Calculations on Mg3ZnSe2Te2 (No. 38) with GGA-PBEsol yield a conventional cell volume of 454.7 Å³, a number of formula units Z of 2 and a volume per atom of 28.42 Å³.